1. tetragonal Ni5Zn2Al (I4/mmm): r2SCAN elastic constant C11 276 GPa, elastic constant C12 107 GPa, elastic constant C13 174 GPa, elastic constant C33 208 GPa, elastic constant C44 133 GPa, elastic constant C66 82.1 GPa
2. monoclinic MgMn3CrO8 (Cm): r2SCAN+U elastic constant C44 50.1 GPa, elastic constant C55 52.8 GPa, elastic constant C66 74.3 GPa, elastic constant C15 -5.2 GPa, elastic constant C25 11.9 GPa, elastic constant C35 -5.4 GPa
3. cubic YMgRh2 (Fm-3m): r2SCAN elastic constant C11 187 GPa, elastic constant C12 85.5 GPa, elastic constant C44 50.4 GPa
4. orthorhombic ScZn2Ge2 (Cmcm): r2SCAN elastic constant C11 178 GPa, elastic constant C12 59.1 GPa, elastic constant C13 47.2 GPa, elastic constant C22 127 GPa, elastic constant C23 57.0 GPa, elastic constant C33 178 GPa